Simulation summary

[r²SCAN] CuScF5 (C2/c): rms vibrational amplitude of copper along a single axis at T = 0 K = 0.043 Å, rms vibrational amplitude of scandium along a single axis at T = 0 K = 0.041 Å, rms vibrational amplitude of fluorine along a single axis at T = 0 K = 0.066 Å
[r²SCAN] Y2IrPdGa4 (Amm2), 193Ir Mössbauer resonance: isomer shift (IS) at the Ir site relative to Ir metal = 0.20 mm/s
[r2SCAN+rVV10] AgGaGeSe4 (I-4), absolute temperature 300 K: percentage ratio of third-order to harmonic forces under classical thermal sampling = 19, percent of heat-carrying phonon scattering due to four-phonon processes = 15, percentage of lattice thermal conductivity from wave-like tunnelling = 3
[r2SCAN+U] K2NpTaO6 (Fm-3m): 5d orbital population per Ta atom (occupied states) = 2.3, band center ε_5d − E_VBM of occupied Ta states = -4.48 eV, 2p orbital population per O atom (occupied states) = 4.8, band center ε_2p − E_VBM of occupied O states = -3.07 eV
[GW (G0W0@HSE06)] In4Sb3As (P-43m): calculated energy band gap = 0.25 eV
[r²SCAN] Ag2PbO2 (C2/c): elastic shear modulus = 16.1 GPa, Young modulus = 43.4 GPa, Poisson's ratio = 0.35, ρ = 8.55 g cm⁻³, bulk modulus B = 41.4 GPa, universal anisotropy factor A_U = 1.4
[r2SCAN with HSE06 band edges] NaCaSiO3(OH) (P2_1), V(H) defect, in the growth regime where the defect forms most readily: charge-state +1 formation energy (E_F at the VB maximum) = 0.58 eV, charge-state 0 formation energy (E_F at the VB maximum) = 1.48 eV, charge-state -1 formation energy (E_F at the VB maximum) = 3.03 eV
[r2SCAN+DMFT at 600 K with a fixed double counting] 1T-NbS2 (P-3m1), double counting: fixed, bands: r2scan, kelvin: 600: magnetic-ion share of the DMFT DOS at the gap edge where that share is smaller (0 if gapless or if a wide band sets the gap) = 0.00 %
[r²SCAN] Ti4Pt4Pb3Si (Pmm2): V/N = 19.7 Å³/atom
[r²SCAN] HfCoAl5 (P4/mmm): first-neighbor distance r(Co–Al) = 2.41 Å, Al–Al nearest-neighbor distance = 2.58 Å, first-neighbor distance r(Hf–Al) = 2.87 Å
[GGA-PBEsol] MgCdZn3Te5 (R3m): V/N = 30.2 Å³/atom
[GGA-PBEsol] Y4PtGa12 (Im-3m), Sn substituting for Ga (12-fold site), 1 in 24 (remark: doubtful): substitution energy = 0.58 eV
[r2SCAN + SOC] BaRh2Si9 (C2/c) (remark: The undoped crystal's own electrons and holes change the coefficient by 10 μV/K or more up to 10¹⁹ per cm³ at 300 K, up to 10²⁰ at 600 K and up to 10²⁰ at 900 K, and the second set's often at heavier doping and lower temperature too. Those values hang on the gap, and on giving electrons and holes the same relaxation time. HSE06 gives these bands a gap of 0.33 eV): intrinsic Seebeck coefficient at 300 K with DOS scattering = 140 μV/K, intrinsic Seebeck coefficient at 600 K with DOS scattering = 5 μV/K, intrinsic Seebeck coefficient at 900 K with DOS scattering = -51 μV/K
[HSE06 + SOC] Cd3BeTe4 (I-42m): intrinsic carrier concentration at 900 K = 2.4e+14 cm^-3
[r²SCAN] quartz (SiO2) (P3_221), Al(Si)–N(O) complex: relative energy of the most stable configuration found at 3.53 Å separation (q = -2, closest pair set to zero) = -1.13 eV, relative energy of the most stable configuration found at 3.62 Å separation (q = -2, closest pair set to zero) = -1.28 eV
[r²SCAN] Tl3AsSe3 (R3m), under 0.5 GPa (remark: without LO-TO splitting): highest Γ-point phonon frequency = 244 cm^-1
[HSE] Pb2Ge3C (Cm), under 6 GPa: V/N = 22.0 Å³/atom
[MS1] Ba2CaTaO6 (C2/m), +0.5% biaxial strain in the (001) plane: V/N = 15.7 Å³/atom
[r²SCAN] Ba2Pt4AgSb3 (P-4m2): real relative permittivity (n² − k²) at 633 nm = 2.3, dielectric loss factor ε″ at 633 nm wavelength = 15
[r²SCAN] w-BN (P63mc), (11-20) surface, ending in BN over BN: outward shift δz of outer B atoms with respect to mid-slab = -0.21 Å, outward shift δz of outer N atoms with respect to mid-slab = -0.04 Å
[HSE] Gd5Y3O12 (011) (I2_12_12_1), outermost layer O, subsurface GdO, from the bulk band edges: surface electron affinity = 0.49 eV
[rVV10] 1T-PtS2, vanadium at the Pt position, dopant: V, 25% (remark: doubtful: the moment doesn't fit the electron count, so bands are partly filled on this k-mesh): total spin magnetic moment of the cell = 1.207 μB, maximum local spin moment = 1.292 μB
[r²SCAN] Pd5Sn2 (Cccm): 4d orbital population per Pd atom (occupied states) = 9.4, E_F-referenced center of mass of the occupied Pd 4d partial DOS = -2.94 eV, 5s orbital population per Sn atom (occupied states) = 1.4, E_F-referenced center of mass of the occupied Sn 5s partial DOS = -7.92 eV, 5p orbital population per Sn atom (occupied states) = 2.5, E_F-referenced center of mass of the occupied Sn 5p partial DOS = -3.96 eV
[r2SCAN + SOC] MgZrCoNi (F-43m): orbital magnetic moment of cobalt with spins along c = 0.050 μB, orbital magnetic moment of nickel with spins along c = 0.026 μB, m_L(Co) with spins along the a direction = 0.050 μB, m_L(Ni) with spins along the a direction = 0.012 μB
[HSE] BaBi2Al2O7 (R32): calculated smallest direct gap = 4.70 eV, calculated band gap with SOC = 4.45 eV, calculated minimum vertical band gap in the presence of SOC = 4.58 eV
[PET-OMat-S (machine-learned potential)] YSc2In2N5 (Imm2): formation energy per atom = -1.01 eV per atom
[HSE06@PBE] LiC2HO2 (P-1): calculated E_g (direct) = 4.725 eV
[r2SCAN+U] CsFe(SO4)2 (P-3): net magnetic moment μ = 0.00 μ_B/atom
[r2SCAN+rVV10] AgIn2SbTe2 (I-4m2): electronic density of states N(E_F) with SO coupling = 0.007 per eV per atom
[r2SCAN+rVV10] NbVTe2Cl6O2F8 (Pm): net magnetic moment μ = 0.00 μ_B/atom
[r2SCAN+U] FrMnVF6 (Imma): mean atomic spin moment of manganese including its induced spin density = 5 μB, mean atomic spin moment of vanadium including its induced spin density = 2 μB
[r²SCAN] LiGeBO4 (I-4): distance to the convex hull = 0.0 meV/atom, atomisation energy per atom = 5.55 eV per atom, ρ = 3.67 g cm⁻³